{"formula": "LaInS3", "sg": "P21/m", "case": "at 600 K", "xc": "r²SCAN+rVV10", "3rd-order/2nd-order force ratio in percent for thermal displacements with classical statistics": 27, "Γ_4ph as a percentage of Γ_total for heat-carrying phonons": 13, "percentage contribution of tunneling to thermal conductivity": 18}
{"formula": "BaCuO₂(O₂)", "sg": "#2", "case": "at 300 K", "xc": "r2SCAN meta-GGA", "3rd-order/2nd-order force ratio in percent for thermal displacements with classical statistics": 19}
{"formula": "Sr₂FeTaO₆", "sg": "#14", "case": "at 600 K", "xc": "r²SCAN+U", "3rd-order/2nd-order force ratio in percent for thermal displacements with classical statistics": 20, "Γ_4ph as a percentage of Γ_total for heat-carrying phonons": 23, "percentage contribution of tunneling to thermal conductivity": 42}
{"formula": "Ta₃Ge", "sg": "#82", "case": "at 300 K", "xc": "r2SCAN meta-GGA", "3rd-order/2nd-order force ratio in percent for thermal displacements with classical statistics": 12, "Γ_4ph as a percentage of Γ_total for heat-carrying phonons": 4, "percentage contribution of tunneling to thermal conductivity": 2}
{"formula": "MgCd₃Se₄", "sg": "#215", "case": "at 300 K", "xc": "r²SCAN+rVV10", "3rd-order/2nd-order force ratio in percent for thermal displacements with classical statistics": 23, "Γ_4ph as a percentage of Γ_total for heat-carrying phonons": 25, "percentage contribution of tunneling to thermal conductivity": 3}
{"formula": "Li₆CuB₄O₁₀", "sg": "#2", "case": "at 600 K", "xc": "r2SCAN meta-GGA", "3rd-order/2nd-order force ratio in percent for thermal displacements with classical statistics": 21, "Γ_4ph as a percentage of Γ_total for heat-carrying phonons": 35, "percentage contribution of tunneling to thermal conductivity": 40}
{"formula": "Ga₅P₃Se₂S", "sg": "#25", "case": "at 600 K", "xc": "r2SCAN meta-GGA", "3rd-order/2nd-order force ratio in percent for thermal displacements with classical statistics": 22, "Γ_4ph as a percentage of Γ_total for heat-carrying phonons": 21, "percentage contribution of tunneling to thermal conductivity": 2}
{"formula": "Ta2RuPtSn2", "sg": "I-42d", "case": "at 300 K", "xc": "r2SCAN meta-GGA", "3rd-order/2nd-order force ratio in percent for thermal displacements with classical statistics": 12, "Γ_4ph as a percentage of Γ_total for heat-carrying phonons": 3, "percentage contribution of tunneling to thermal conductivity": 2}
{"formula": "Ga₂SiTe", "sg": "#122", "case": "at 300 K", "xc": "r²SCAN+rVV10", "3rd-order/2nd-order force ratio in percent for thermal displacements with classical statistics": 17, "Γ_4ph as a percentage of Γ_total for heat-carrying phonons": 10, "percentage contribution of tunneling to thermal conductivity": 1}
{"formula": "YbClF", "sg": "#129", "case": "at 600 K", "xc": "r2SCAN meta-GGA", "3rd-order/2nd-order force ratio in percent for thermal displacements with classical statistics": 26, "Γ_4ph as a percentage of Γ_total for heat-carrying phonons": 15, "percentage contribution of tunneling to thermal conductivity": 11}
{"formula": "alpha-hexaboron monoxide", "case": "at 600 K", "xc": "r2SCAN meta-GGA", "3rd-order/2nd-order force ratio in percent for thermal displacements with classical statistics": 16, "Γ_4ph as a percentage of Γ_total for heat-carrying phonons": 3, "percentage contribution of tunneling to thermal conductivity": 1}
{"formula": "strontium iron niobate", "sg": "#14", "case": "at 300 K", "xc": "r²SCAN+U", "3rd-order/2nd-order force ratio in percent for thermal displacements with classical statistics": 14, "Γ_4ph as a percentage of Γ_total for heat-carrying phonons": 15, "percentage contribution of tunneling to thermal conductivity": 26}
{"formula": "BaLa2PdO5", "sg": "P4/mbm", "case": "at 300 K", "xc": "r2SCAN meta-GGA", "3rd-order/2nd-order force ratio in percent for thermal displacements with classical statistics": 16, "Γ_4ph as a percentage of Γ_total for heat-carrying phonons": 12, "percentage contribution of tunneling to thermal conductivity": 17}
{"formula": "CuCoO₃", "sg": "#148", "case": "at 300 K", "xc": "r²SCAN+U", "3rd-order/2nd-order force ratio in percent for thermal displacements with classical statistics": 13, "Γ_4ph as a percentage of Γ_total for heat-carrying phonons": 2, "percentage contribution of tunneling to thermal conductivity": 0.00}
{"formula": "KNd(SO4)2", "sg": "P-1", "case": "at 300 K", "xc": "r2SCAN meta-GGA", "3rd-order/2nd-order force ratio in percent for thermal displacements with classical statistics": 13, "Γ_4ph as a percentage of Γ_total for heat-carrying phonons": 21, "percentage contribution of tunneling to thermal conductivity": 38}
{"formula": "sodium persulphate", "sg": "#2", "case": "at 300 K", "xc": "r2SCAN meta-GGA", "3rd-order/2nd-order force ratio in percent for thermal displacements with classical statistics": 14}